Simulation summary

Bi8WMo2TeO24 (P21, #4) by r²SCAN => bulk modulus B_0 52 GPa
BiPtAlSe4 (Cm) by r2SCAN+rVV10 => formation enthalpy -0.58 eV/atom
Cu2SnCl6, freestanding sheet by HSE12s => computed HOMO-LUMO energy gap ΔE_HL 2.986 eV
Y3NiIn5 (P-62m, #189) by r²SCAN => mean net atomic charge of Y from Bader analysis 1.57 e, mean net atomic charge of Ni from Bader analysis -0.95 e, mean net atomic charge of In from Bader analysis -0.75 e
Ba2AgAu4As3 (P-4m2, #115), cell parameters taken from Ba2AgAu4Sb3 by r²SCAN => mean nearest-neighbour (NN) spacing 2.919 Å, mean radius of the first coordination shell around the arsenic site 2.795 Å
CaLa2Se4 (I-42d, #122), at a temperature of 600 K by r2SCAN+rVV10 => κ_L,a 0.86 W/(m·K), κ_ph ∥ b 0.86 W/(m·K), κ_L along c 0.88 W/(m·K)
Ti3C2N (P-3m1), on the lattice of Zr3C2N by rev-vdW-DF2 => electronic DOS in a window of about ±0.2 eV centered on the Fermi energy 0.319 states/eV per atom
Zr2Pd2Sn (P4/mbm, #127) by r²SCAN => elastic stiffness C11 206 GPa, elastic stiffness C12 110 GPa, elastic stiffness C13 121 GPa, elastic stiffness C33 173 GPa, elastic stiffness C44 57.0 GPa, elastic stiffness C66 57.1 GPa